Computed values

We ran r2SCAN on InAg<sub>2</sub>Mg (space group Fm-3m) and found that its mass per unit volume is 7.88 g/cm3, its E<sub>compound</sub> − E<sub>competing</sub> phases is -9 meV atom⁻¹, its cohesive energy is 2.62 eV/atom and its density of states at the Fermi level is 0.20 per eV per atom.

We ran r2SCAN+rVV10 on Ca<sub>4</sub>HfSi<sub>4</sub>O<sub>14</sub>·5H<sub>2</sub>O (space group P1) and found that its mass per unit volume is 3.30 g/cm3, its E<sub>compound</sub> − E<sub>competing</sub> phases is 46 meV atom⁻¹ and its cohesive energy is 5.39 eV/atom.

We ran r2SCAN+rVV10 on amorphous Si51Ca49 oxide (remark: a learned potential made the glass) and found that its mass density ρ<sub>m</sub> is 2.828 g/cm3, its modulus of elasticity is 71.710 GPa, its average cation coordination is 5.013, its bond length averaged over all bonds is 2.075 angstrom and its ΔE<sub>f</sub> is -3.212 eV/atom.

When Sc<sub>2</sub>Ca<sub>10</sub>N<sub>7</sub> (space group P-3m1) is calculated with PBEsol, the mass per unit volume is 2.58 g/cm3, the E<sub>compound</sub> − E<sub>competing</sub> phases is 61 meV atom⁻¹ and the density of states at the Fermi level is 0.21 per eV per atom.

When Ni<sub>2</sub>Zn<sub>2</sub>O<sub>5</sub> (space group C2/m) is calculated with r2SCAN+U, the mass per unit volume is 6.06 g/cm3 and the E<sub>compound</sub> − E<sub>competing</sub> phases is 101 meV atom⁻¹.

When CsBaBr3 (space group R3c) is calculated with r2SCAN+rVV10, the mass per unit volume is 3.73 g/cm3, the E<sub>compound</sub> − E<sub>competing</sub> phases is 85 meV atom⁻¹ and the cohesive energy is 3.77 eV/atom. In experiments on CsBaBr3 (phase not stated), the density is 3.8 g/cm³ (single crystal, Eu-doped).

We ran r2SCAN on Mg<sub>70</sub>Ag<sub>15</sub>Cu<sub>15</sub> glass (at.%) (remark: a learned potential made the glass) and found that its dens. is 3.68 g/cm3.

When GaZr (space group Pnma) is calculated with r2SCAN, the mass per unit volume is 6.95 g/cm3, the E<sub>compound</sub> − E<sub>competing</sub> phases is -52 meV atom⁻¹, the cohesive energy is 4.99 eV/atom and the density of states at the Fermi level is 0.50 per eV per atom.

When HgZnCuBTe<sub>4</sub> (space group I-4) is calculated with HSE06, the mass per unit volume is 6.702 g/cm3, the mean nearest-neighbor separation is 2.440 angstrom, the a-axis lattice constant is 6.055 angstrom, the cell parameter along the c axis is 11.50 angstrom and the first-shell ⟨d⟩ at the Te site is 2.287 angstrom.

When ZrAsTe (space group Immm) is calculated with vdW-DF-cx, the mass per unit volume is 7.27 g/cm3, the E<sub>compound</sub> − E<sub>competing</sub> phases is -38 meV atom⁻¹ and the density of states at the Fermi level is 0.10 per eV per atom.

When Zr8C5O4 (space group C2/m) is calculated with r2SCAN, the mass per unit volume is 6.35 g/cm3, the E<sub>compound</sub> − E<sub>competing</sub> phases is 37 meV atom⁻¹, the cohesive energy is 7.52 eV/atom and the density of states at the Fermi level is 0.19 per eV per atom.

When MnWO4(SeO3) (space group P-3) is calculated with r2SCAN+U+rVV10, the mass per unit volume is 5.64 g/cm3 and the E<sub>compound</sub> − E<sub>competing</sub> phases is 68 meV atom⁻¹.

When (SiO<sub>2</sub>)<sub>0.634</sub>(B<sub>2</sub>O<sub>3</sub>)<sub>0.22</sub>(SrO)<sub>0.146</sub> glass is calculated with r2SCAN+rVV10 (remark: a learned potential made the glass), the mass density ρ<sub>m</sub> is 2.471 g/cm3, the modulus of elasticity is 47.658 GPa, the average cation coordination is 4.009, the bond length averaged over all bonds is 1.757 angstrom and the ΔE<sub>f</sub> is -2.864 eV/atom.

When amorphous Hf88Si12 oxide is calculated with r2SCAN+rVV10 (remark: a learned potential made the glass), the dens. is 8.72 g/cm3.

When Sc<sub>4</sub>GeSe<sub>3</sub> (space group P2/c) is calculated with r2SCAN, the mass per unit volume is 4.902 g/cm3, the mean nearest-neighbor separation is 2.686 angstrom, the a-axis lattice constant is 6.740 angstrom, the b-axis lattice constant is 7.773 angstrom, the cell parameter along the c axis is 6.712 angstrom and the conventional unit-cell parameter β is 109.5 degrees.

When (In<sub>2</sub>O<sub>3</sub>)<sub>0.538</sub>(SnO<sub>2</sub>)<sub>0.462</sub> glass is calculated with r2SCAN+rVV10 (remark: a learned potential made the glass), the mass density ρ<sub>m</sub> is 6.719 g/cm3, the modulus of elasticity is 109.768 GPa, the average cation coordination is 5.686, the bond length averaged over all bonds is 2.130 angstrom and the ΔE<sub>f</sub> is -1.767 eV/atom.

When SnBi<sub>2</sub>O<sub>6</sub> (space group P312) is calculated with r2SCAN, the mass per unit volume is 8.13 g/cm3, the E<sub>compound</sub> − E<sub>competing</sub> phases is 53 meV atom⁻¹ and the cohesive energy is 4.08 eV/atom.

When KPt2 (space group Fd-3m) is calculated with r2SCAN, the mass per unit volume is 12.26 g/cm3, the cohesive energy is 4.35 eV/atom and the density of states at the Fermi level is 0.364 per eV per atom.

We ran HSE06 on Cu3N (space group Pm-3m) (+0.75% biaxial strain in the (001) plane) and found that its mass per unit volume is 6.035 g/cm3, its mean nearest-neighbor separation is 1.913 angstrom, its shortest N–neighbor distance in the first coordination shell is 1.903 angstrom, its longest N bond length in the first coordination shell is 1.923 angstrom and its ε<sub>zz</sub> (z normal to the (001) plane) is -0.331 %. When unstrained Cu3N (D0_9, Pm-3m) is measured, the density is 5.84 g/cm³.

We ran r2SCAN on Zr<sub>3</sub>O (space group R-3c) and found that its mass per unit volume is 6.68 g/cm3, its E<sub>compound</sub> − E<sub>competing</sub> phases is -13 meV atom⁻¹, its cohesive energy is 6.50 eV/atom and its density of states at the Fermi level is 0.34 per eV per atom.

When YCe<sub>2</sub>Tl<sub>3</sub>Se<sub>6</sub> (space group C2/m) is calculated with r2SCAN+rVV10, the mass per unit volume is 6.68 g/cm3.

When Nb<sub>2</sub>CoO<sub>6</sub> (space group P4<sub>2</sub>/mnm) is calculated with r2SCAN+U, the mass per unit volume is 5.48 g/cm3 and the E<sub>compound</sub> − E<sub>competing</sub> phases is 24 meV atom⁻¹. Experiment gives Nb2CoO6 (Pbcn) a density of 5.56 g/cm³.

We ran r2SCAN on Ru<sub>2</sub>YB<sub>2</sub> (space group Fddd) and found that its mass per unit volume is 7.28 g/cm3, its E<sub>compound</sub> − E<sub>competing</sub> phases is -47 meV atom⁻¹, its cohesive energy is 6.43 eV/atom and its density of states at the Fermi level is 0.26 per eV per atom.

We ran r2SCAN on MnGe2 (space group C2/m) and found that its mass per unit volume is 6.82 g/cm3.